DFT results

formula	symmetry	method	result
Zr6CuZn	Pm-3	r²SCAN	volume magnetization μ_0M 0.044 T; spin polarization ratio at the Fermi level -1 %
Rb2CeNb2O7	Cmcm	r2SCAN+U	nearest-neighbour Nb–O distance 1.84 angstrom; nearest-neighbour Ce–O distance 2.48 angstrom; nearest-neighbour Rb–O distance 2.81 angstrom